According to HSE06 with spin–orbit coupling, Al<sub>0.3125</sub>Ga<sub>0.6875</sub>P/In<sub>0.125</sub>Al<sub>0.875</sub>P (substrate: GaP(001)) has a conduction band offset ΔE<sub>c</sub> (positive if lower in Al<sub>0.3125</sub>Ga<sub>0.6875</sub>P) of -0.368 eV, a valence band offset ΔE<sub>v</sub> (positive if lower in In<sub>0.125</sub>Al<sub>0.875</sub>P) of 0.243 eV, a calculated band gap E<sub>g</sub> of Al<sub>0.3125</sub>Ga<sub>0.6875</sub>P of 2.218 eV and a calculated band gap E<sub>g</sub> of In<sub>0.125</sub>Al<sub>0.875</sub>P of 2.093 eV.

At the HSE06 with spin–orbit coupling level, Si/Si0.25Ge0.75 on Si0.6875Ge0.3125(001) shows a conduction band offset ΔE<sub>c</sub> (positive if lower in Si) of 0.468 eV, a valence band offset ΔE<sub>v</sub> (positive if lower in Si<sub>0.25</sub>Ge<sub>0.75</sub>) of -0.627 eV, a calculated band gap E<sub>g</sub> of Si of 0.918 eV and a calculated band gap E<sub>g</sub> of Si<sub>0.25</sub>Ge<sub>0.75</sub> of 0.759 eV.

At the HSE06 with spin–orbit coupling level, GaAs<sub>0.5625</sub>Sb<sub>0.4375</sub>/Zn<sub>0.6875</sub>Cd<sub>0.3125</sub>Se<sub>0.5625</sub>Te<sub>0.4375</sub> (substrate: GaAs<sub>0.5625</sub>Sb<sub>0.4375</sub>(110)) (remark: this method failed a lab check: barrier for electrons) shows a conduction band offset ΔE<sub>c</sub> (positive if lower in GaAs<sub>0.5625</sub>Sb<sub>0.4375</sub>) of 0.167 eV.

According to a dielectric-dependent hybrid with spin–orbit coupling, Ba0.5Sr0.5TiO3/BaHf0.25Ti0.75O3 on Ba0.5Sr0.5TiO3(001) (remark: this method failed a lab check: barrier for electrons) has a conduction band offset ΔE<sub>c</sub> (positive if lower in Ba<sub>0.5</sub>Sr<sub>0.5</sub>TiO<sub>3</sub>) of -0.093 eV.

According to HSE06 with spin–orbit coupling, In<sub>0.5625</sub>Al<sub>0.4375</sub>As<sub>0.8125</sub>Sb<sub>0.1875</sub>/GaSb (substrate: GaSb(001)) has a conduction band offset ΔE<sub>c</sub> (positive if lower in In<sub>0.5625</sub>Al<sub>0.4375</sub>As<sub>0.8125</sub>Sb<sub>0.1875</sub>) of 0.344 eV, a valence band offset ΔE<sub>v</sub> (positive if lower in GaSb) of -0.549 eV, a calculated band gap E<sub>g</sub> of In<sub>0.5625</sub>Al<sub>0.4375</sub>As<sub>0.8125</sub>Sb<sub>0.1875</sub> of 0.795 eV and a calculated band gap E<sub>g</sub> of GaSb of 0.589 eV.

At the HSE06 with spin–orbit coupling level, In<sub>0.4375</sub>Ga<sub>0.5625</sub>Sb/In<sub>0.375</sub>Al<sub>0.625</sub>Sb (substrate: In<sub>0.375</sub>Al<sub>0.625</sub>Sb(001)) shows a conduction band offset ΔE<sub>c</sub> (positive if lower in In<sub>0.4375</sub>Ga<sub>0.5625</sub>Sb) of 0.715 eV, a valence band offset ΔE<sub>v</sub> (positive if lower in In<sub>0.375</sub>Al<sub>0.625</sub>Sb) of 0.284 eV, a calculated band gap E<sub>g</sub> of In<sub>0.4375</sub>Ga<sub>0.5625</sub>Sb of 0.227 eV and a calculated band gap E<sub>g</sub> of In<sub>0.375</sub>Al<sub>0.625</sub>Sb of 1.23 eV.

According to HSE06 with spin–orbit coupling, Al<sub>0.4375</sub>Ga<sub>0.5625</sub>As/AlAs (substrate: GaAs(001)) has a conduction band offset ΔE<sub>c</sub> (positive if lower in Al<sub>0.4375</sub>Ga<sub>0.5625</sub>As) of -0.279 eV, a valence band offset ΔE<sub>v</sub> (positive if lower in AlAs) of 0.335 eV, a calculated band gap E<sub>g</sub> of Al<sub>0.4375</sub>Ga<sub>0.5625</sub>As of 1.916 eV and a calculated band gap E<sub>g</sub> of AlAs of 1.971 eV.

At the HSE06 with spin–orbit coupling level, ZnS<sub>0.75</sub>Te<sub>0.25</sub>/Ge (substrate: GaAs(110)) (remark: this method failed a lab check: barrier for electrons) shows a conduction band offset ΔE<sub>c</sub> (positive if lower in ZnS<sub>0.75</sub>Te<sub>0.25</sub>) of -0.043 eV.

At the HSE06 with spin–orbit coupling level, ZnSe/MgS (substrate: GaAs(001)) shows a conduction band offset ΔE<sub>c</sub> (positive if lower in ZnSe) of 0.582 eV, a valence band offset ΔE<sub>v</sub> (positive if lower in MgS) of 1.634 eV, a calculated band gap E<sub>g</sub> of ZnSe of 2.318 eV and a calculated band gap E<sub>g</sub> of MgS of 4.534 eV.

According to a dielectric-dependent hybrid with spin–orbit coupling, SrSnO<sub>3</sub>/CaHf<sub>0.75</sub>Ti<sub>0.25</sub>O<sub>3</sub> (substrate: SrSnO<sub>3</sub>(001)) (remark: this method failed a lab check: barrier for electrons) has a conduction band offset ΔE<sub>c</sub> (positive if lower in SrSnO<sub>3</sub>) of 1.025 eV.

According to HSE06 with spin–orbit coupling, In<sub>0.1875</sub>Al<sub>0.0625</sub>Ga<sub>0.75</sub>As/Al<sub>0.0625</sub>Ga<sub>0.9375</sub>As<sub>0.75</sub>P<sub>0.25</sub> (substrate: GaAs(001)) has a conduction band offset ΔE<sub>c</sub> (positive if lower in In<sub>0.1875</sub>Al<sub>0.0625</sub>Ga<sub>0.75</sub>As) of 0.293 eV, a valence band offset ΔE<sub>v</sub> (positive if lower in Al<sub>0.0625</sub>Ga<sub>0.9375</sub>As<sub>0.75</sub>P<sub>0.25</sub>) of 0.153 eV, a calculated band gap E<sub>g</sub> of In<sub>0.1875</sub>Al<sub>0.0625</sub>Ga<sub>0.75</sub>As of 1.122 eV and a calculated band gap E<sub>g</sub> of Al<sub>0.0625</sub>Ga<sub>0.9375</sub>As<sub>0.75</sub>P<sub>0.25</sub> of 1.568 eV.

At the a dielectric-dependent hybrid with spin–orbit coupling level, BaHf0.75Ge0.25O3/BaSnO3 on NdScO3(001) (remark: this method failed a lab check: barrier for electrons) shows a conduction band offset ΔE<sub>c</sub> (positive if lower in BaHf<sub>0.75</sub>Ge<sub>0.25</sub>O<sub>3</sub>) of -2.610 eV.

At the HSE06 with spin–orbit coupling level, Al0.9375Ga0.0625As0.875P0.125/Al0.1875Ga0.8125As on GaAs(110) shows a conduction band offset ΔE<sub>c</sub> (positive if lower in Al<sub>0.9375</sub>Ga<sub>0.0625</sub>As<sub>0.875</sub>P<sub>0.125</sub>) of 0.0395 eV, a valence band offset ΔE<sub>v</sub> (positive if lower in Al<sub>0.1875</sub>Ga<sub>0.8125</sub>As) of -0.486 eV, a calculated band gap E<sub>g</sub> of Al<sub>0.9375</sub>Ga<sub>0.0625</sub>As<sub>0.875</sub>P<sub>0.125</sub> of 1.98 eV and a calculated band gap E<sub>g</sub> of Al<sub>0.1875</sub>Ga<sub>0.8125</sub>As of 1.53 eV.

At the a dielectric-dependent hybrid with spin–orbit coupling level, β-AlGaO<sub>3</sub>/β-Al<sub>0.25</sub>Ga<sub>1.75</sub>O<sub>3</sub> (substrate: β-Ga<sub>2</sub>O<sub>3</sub>(−201)) shows a conduction band offset ΔE<sub>c</sub> (positive if lower in β-AlGaO<sub>3</sub>) of -0.660 eV, a calculated band gap E<sub>g</sub> of β-AlGaO<sub>3</sub> of 6.05 eV and a calculated band gap E<sub>g</sub> of β-Al<sub>0.25</sub>Ga<sub>1.75</sub>O<sub>3</sub> of 5.25 eV.

According to HSE06 with spin–orbit coupling, In<sub>0.5625</sub>Al<sub>0.4375</sub>As<sub>0.875</sub>Sb<sub>0.125</sub>/In<sub>0.3125</sub>Ga<sub>0.6875</sub>As<sub>0.25</sub>Sb<sub>0.75</sub> (substrate: InAs(001)) has a conduction band offset ΔE<sub>c</sub> (positive if lower in In<sub>0.5625</sub>Al<sub>0.4375</sub>As<sub>0.875</sub>Sb<sub>0.125</sub>) of 0.032 eV, a valence band offset ΔE<sub>v</sub> (positive if lower in In<sub>0.3125</sub>Ga<sub>0.6875</sub>As<sub>0.25</sub>Sb<sub>0.75</sub>) of -0.533 eV, a calculated band gap E<sub>g</sub> of In<sub>0.5625</sub>Al<sub>0.4375</sub>As<sub>0.875</sub>Sb<sub>0.125</sub> of 0.814 eV and a calculated band gap E<sub>g</sub> of In<sub>0.3125</sub>Ga<sub>0.6875</sub>As<sub>0.25</sub>Sb<sub>0.75</sub> of 0.313 eV.

According to HSE06 with spin–orbit coupling, Si<sub>0.15625</sub>Ge<sub>0.75</sub>Sn<sub>0.09375</sub>/Ge (substrate: Si<sub>0.875</sub>Sn<sub>0.125</sub>(110)) has a conduction band offset ΔE<sub>c</sub> (positive if lower in Si<sub>0.15625</sub>Ge<sub>0.75</sub>Sn<sub>0.09375</sub>) of 0.0750 eV, a valence band offset ΔE<sub>v</sub> (positive if lower in Ge) of 0.0701 eV, a calculated band gap E<sub>g</sub> of Si<sub>0.15625</sub>Ge<sub>0.75</sub>Sn<sub>0.09375</sub> of 0.457 eV and a calculated band gap E<sub>g</sub> of Ge of 0.602 eV.

According to HSE06 with spin–orbit coupling, Al0.8125Ga0.1875As/AlAs on GaAs(110) has a conduction band offset ΔE<sub>c</sub> (positive if lower in Al<sub>0.8125</sub>Ga<sub>0.1875</sub>As) of -0.102 eV, a valence band offset ΔE<sub>v</sub> (positive if lower in AlAs) of 0.110 eV, a calculated band gap E<sub>g</sub> of Al<sub>0.8125</sub>Ga<sub>0.1875</sub>As of 1.96 eV and a calculated band gap E<sub>g</sub> of AlAs of 1.97 eV.

At the HSE06 with spin–orbit coupling level, In<sub>0.375</sub>Al<sub>0.0625</sub>Ga<sub>0.5625</sub>As<sub>0.125</sub>Sb<sub>0.875</sub>/Al<sub>0.4375</sub>Ga<sub>0.5625</sub>As<sub>0.25</sub>Sb<sub>0.75</sub> (substrate: AlAs<sub>0.25</sub>Sb<sub>0.75</sub>(001)) shows a conduction band offset ΔE<sub>c</sub> (positive if lower in In<sub>0.375</sub>Al<sub>0.0625</sub>Ga<sub>0.5625</sub>As<sub>0.125</sub>Sb<sub>0.875</sub>) of 0.357 eV, a valence band offset ΔE<sub>v</sub> (positive if lower in Al<sub>0.4375</sub>Ga<sub>0.5625</sub>As<sub>0.25</sub>Sb<sub>0.75</sub>) of 0.356 eV, a calculated band gap E<sub>g</sub> of In<sub>0.375</sub>Al<sub>0.0625</sub>Ga<sub>0.5625</sub>As<sub>0.125</sub>Sb<sub>0.875</sub> of 0.421 eV and a calculated band gap E<sub>g</sub> of Al<sub>0.4375</sub>Ga<sub>0.5625</sub>As<sub>0.25</sub>Sb<sub>0.75</sub> of 1.14 eV.

At the HSE06 with spin–orbit coupling level, Si<sub>0.03125</sub>Ge<sub>0.96875</sub>/Si<sub>0.96875</sub>Ge<sub>0.03125</sub> (substrate: Si<sub>0.25</sub>Ge<sub>0.75</sub>(001)) shows a conduction band offset ΔE<sub>c</sub> (positive if lower in Si<sub>0.03125</sub>Ge<sub>0.96875</sub>) of -0.713 eV, a valence band offset ΔE<sub>v</sub> (positive if lower in Si<sub>0.96875</sub>Ge<sub>0.03125</sub>) of 0.602 eV, a calculated band gap E<sub>g</sub> of Si<sub>0.03125</sub>Ge<sub>0.96875</sub> of 0.739 eV and a calculated band gap E<sub>g</sub> of Si<sub>0.96875</sub>Ge<sub>0.03125</sub> of 0.629 eV.

At the HSE06 with spin–orbit coupling level, In<sub>0.875</sub>Ga<sub>0.125</sub>As/In<sub>0.9375</sub>Ga<sub>0.0625</sub>As<sub>0.75</sub>P<sub>0.25</sub> (substrate: InAs<sub>0.625</sub>P<sub>0.375</sub>(001)) shows a conduction band offset ΔE<sub>c</sub> (positive if lower in In<sub>0.875</sub>Ga<sub>0.125</sub>As) of 0.111 eV, a valence band offset ΔE<sub>v</sub> (positive if lower in In<sub>0.9375</sub>Ga<sub>0.0625</sub>As<sub>0.75</sub>P<sub>0.25</sub>) of 0.103 eV, a calculated band gap E<sub>g</sub> of In<sub>0.875</sub>Ga<sub>0.125</sub>As of 0.348 eV and a calculated band gap E<sub>g</sub> of In<sub>0.9375</sub>Ga<sub>0.0625</sub>As<sub>0.75</sub>P<sub>0.25</sub> of 0.562 eV.

According to HSE06 with spin–orbit coupling, In<sub>0.5625</sub>Ga<sub>0.4375</sub>As<sub>0.25</sub>P<sub>0.75</sub>/In<sub>0.25</sub>Al<sub>0.1875</sub>Ga<sub>0.5625</sub>As (substrate: GaAs(001)) has a conduction band offset ΔE<sub>c</sub> (positive if lower in In<sub>0.5625</sub>Ga<sub>0.4375</sub>As<sub>0.25</sub>P<sub>0.75</sub>) of 0.0135 eV, a valence band offset ΔE<sub>v</sub> (positive if lower in In<sub>0.25</sub>Al<sub>0.1875</sub>Ga<sub>0.5625</sub>As) of -0.273 eV, a calculated band gap E<sub>g</sub> of In<sub>0.5625</sub>Ga<sub>0.4375</sub>As<sub>0.25</sub>P<sub>0.75</sub> of 1.52 eV and a calculated band gap E<sub>g</sub> of In<sub>0.25</sub>Al<sub>0.1875</sub>Ga<sub>0.5625</sub>As of 1.26 eV.

According to HSE06 with spin–orbit coupling, ZnS<sub>0.125</sub>Te<sub>0.875</sub>/MgS<sub>0.125</sub>Se<sub>0.875</sub> (substrate: CdS(001)) has a conduction band offset ΔE<sub>c</sub> (positive if lower in ZnS<sub>0.125</sub>Te<sub>0.875</sub>) of -0.243 eV, a valence band offset ΔE<sub>v</sub> (positive if lower in MgS<sub>0.125</sub>Se<sub>0.875</sub>) of 1.88 eV, a calculated band gap E<sub>g</sub> of ZnS<sub>0.125</sub>Te<sub>0.875</sub> of 1.94 eV and a calculated band gap E<sub>g</sub> of MgS<sub>0.125</sub>Se<sub>0.875</sub> of 3.58 eV.

At the HSE06 with spin–orbit coupling level, Al<sub>0.125</sub>Ga<sub>0.875</sub>Sb/Al<sub>0.0625</sub>Ga<sub>0.9375</sub>Sb (substrate: GaSb(001)) shows a conduction band offset ΔE<sub>c</sub> (positive if lower in Al<sub>0.125</sub>Ga<sub>0.875</sub>Sb) of -0.0501 eV, a valence band offset ΔE<sub>v</sub> (positive if lower in Al<sub>0.0625</sub>Ga<sub>0.9375</sub>Sb) of -0.0263 eV, a calculated band gap E<sub>g</sub> of Al<sub>0.125</sub>Ga<sub>0.875</sub>Sb of 0.716 eV and a calculated band gap E<sub>g</sub> of Al<sub>0.0625</sub>Ga<sub>0.9375</sub>Sb of 0.640 eV.

At the a dielectric-dependent hybrid with spin–orbit coupling level, PbZrO3/LaScO3 on Sr0.5Pb0.5ZrO3(001) (remark: this method failed a lab check: barrier for electrons) shows a conduction band offset ΔE<sub>c</sub> (positive if lower in PbZrO<sub>3</sub>) of 1.671 eV.

According to HSE06 with spin–orbit coupling, GaAs<sub>0.75</sub>Sb<sub>0.25</sub>/AlAs (substrate: GaAs(001)) has a conduction band offset ΔE<sub>c</sub> (positive if lower in GaAs<sub>0.75</sub>Sb<sub>0.25</sub>) of 0.047 eV, a valence band offset ΔE<sub>v</sub> (positive if lower in AlAs) of 0.983 eV, a calculated band gap E<sub>g</sub> of GaAs<sub>0.75</sub>Sb<sub>0.25</sub> of 0.941 eV and a calculated band gap E<sub>g</sub> of AlAs of 1.971 eV.

According to HSE06 with spin–orbit coupling, AlAs/In<sub>0.25</sub>Al<sub>0.75</sub>As (substrate: In<sub>0.25</sub>Al<sub>0.75</sub>As(110)) has a conduction band offset ΔE<sub>c</sub> (positive if lower in AlAs) of 0.120 eV, a valence band offset ΔE<sub>v</sub> (positive if lower in In<sub>0.25</sub>Al<sub>0.75</sub>As) of -0.0926 eV, a calculated band gap E<sub>g</sub> of AlAs of 1.91 eV and a calculated band gap E<sub>g</sub> of In<sub>0.25</sub>Al<sub>0.75</sub>As of 1.94 eV.

According to HSE06 with spin–orbit coupling, In<sub>0.375</sub>Al<sub>0.375</sub>Ga<sub>0.25</sub>As<sub>0.625</sub>P<sub>0.375</sub>/In<sub>0.625</sub>Ga<sub>0.375</sub>As (substrate: InP(001)) has a conduction band offset ΔE<sub>c</sub> (positive if lower in In<sub>0.375</sub>Al<sub>0.375</sub>Ga<sub>0.25</sub>As<sub>0.625</sub>P<sub>0.375</sub>) of -0.662 eV, a valence band offset ΔE<sub>v</sub> (positive if lower in In<sub>0.625</sub>Ga<sub>0.375</sub>As) of -0.274 eV, a calculated band gap E<sub>g</sub> of In<sub>0.375</sub>Al<sub>0.375</sub>Ga<sub>0.25</sub>As<sub>0.625</sub>P<sub>0.375</sub> of 1.47 eV and a calculated band gap E<sub>g</sub> of In<sub>0.625</sub>Ga<sub>0.375</sub>As of 0.536 eV.

According to HSE06 with spin–orbit coupling, GaAs<sub>0.8125</sub>Sb<sub>0.1875</sub>/In<sub>0.125</sub>Ga<sub>0.875</sub>As (substrate: GaAs<sub>0.8125</sub>Sb<sub>0.1875</sub>(001)) has a conduction band offset ΔE<sub>c</sub> (positive if lower in GaAs<sub>0.8125</sub>Sb<sub>0.1875</sub>) of -0.130 eV, a valence band offset ΔE<sub>v</sub> (positive if lower in In<sub>0.125</sub>Ga<sub>0.875</sub>As) of 0.177 eV, a calculated band gap E<sub>g</sub> of GaAs<sub>0.8125</sub>Sb<sub>0.1875</sub> of 0.935 eV and a calculated band gap E<sub>g</sub> of In<sub>0.125</sub>Ga<sub>0.875</sub>As of 0.982 eV.

According to HSE06 with spin–orbit coupling, Zn0.5Mg0.5S0.5Te0.5/Zn0.0625Mg0.9375S0.1875Se0.8125 on InP(001) has a conduction band offset ΔE<sub>c</sub> (positive if lower in Zn<sub>0.5</sub>Mg<sub>0.5</sub>S<sub>0.5</sub>Te<sub>0.5</sub>) of -0.115 eV, a valence band offset ΔE<sub>v</sub> (positive if lower in Zn<sub>0.0625</sub>Mg<sub>0.9375</sub>S<sub>0.1875</sub>Se<sub>0.8125</sub>) of 1.109 eV, a calculated band gap E<sub>g</sub> of Zn<sub>0.5</sub>Mg<sub>0.5</sub>S<sub>0.5</sub>Te<sub>0.5</sub> of 2.483 eV and a calculated band gap E<sub>g</sub> of Zn<sub>0.0625</sub>Mg<sub>0.9375</sub>S<sub>0.1875</sub>Se<sub>0.8125</sub> of 3.477 eV.

According to HSE06 with spin–orbit coupling, Zn<sub>0.3125</sub>Cd<sub>0.6875</sub>Se/Cd<sub>0.4375</sub>Mg<sub>0.5625</sub>S<sub>0.5</sub>Se<sub>0.5</sub> (substrate: InP(001)) has a conduction band offset ΔE<sub>c</sub> (positive if lower in Zn<sub>0.3125</sub>Cd<sub>0.6875</sub>Se) of 0.503 eV, a valence band offset ΔE<sub>v</sub> (positive if lower in Cd<sub>0.4375</sub>Mg<sub>0.5625</sub>S<sub>0.5</sub>Se<sub>0.5</sub>) of 0.694 eV, a calculated band gap E<sub>g</sub> of Zn<sub>0.3125</sub>Cd<sub>0.6875</sub>Se of 1.56 eV and a calculated band gap E<sub>g</sub> of Cd<sub>0.4375</sub>Mg<sub>0.5625</sub>S<sub>0.5</sub>Se<sub>0.5</sub> of 2.75 eV.

At the HSE06 with spin–orbit coupling level, In<sub>0.0625</sub>Ga<sub>0.9375</sub>As<sub>0.875</sub>Sb<sub>0.125</sub>/Al<sub>0.125</sub>Ga<sub>0.875</sub>As (substrate: GaAs(001)) shows a conduction band offset ΔE<sub>c</sub> (positive if lower in In<sub>0.0625</sub>Ga<sub>0.9375</sub>As<sub>0.875</sub>Sb<sub>0.125</sub>) of 0.146 eV, a valence band offset ΔE<sub>v</sub> (positive if lower in Al<sub>0.125</sub>Ga<sub>0.875</sub>As) of 0.318 eV, a calculated band gap E<sub>g</sub> of In<sub>0.0625</sub>Ga<sub>0.9375</sub>As<sub>0.875</sub>Sb<sub>0.125</sub> of 0.975 eV and a calculated band gap E<sub>g</sub> of Al<sub>0.125</sub>Ga<sub>0.875</sub>As of 1.439 eV.

At the HSE06 with spin–orbit coupling level, In<sub>0.4375</sub>Ga<sub>0.5625</sub>As/Al<sub>0.125</sub>Ga<sub>0.875</sub>As<sub>0.1875</sub>Sb<sub>0.8125</sub> (substrate: In<sub>0.375</sub>Al<sub>0.625</sub>As(001)) shows a conduction band offset ΔE<sub>c</sub> (positive if lower in In<sub>0.4375</sub>Ga<sub>0.5625</sub>As) of 0.782 eV, a valence band offset ΔE<sub>v</sub> (positive if lower in Al<sub>0.125</sub>Ga<sub>0.875</sub>As<sub>0.1875</sub>Sb<sub>0.8125</sub>) of -0.680 eV, a calculated band gap E<sub>g</sub> of In<sub>0.4375</sub>Ga<sub>0.5625</sub>As of 0.719 eV and a calculated band gap E<sub>g</sub> of Al<sub>0.125</sub>Ga<sub>0.875</sub>As<sub>0.1875</sub>Sb<sub>0.8125</sub> of 0.821 eV.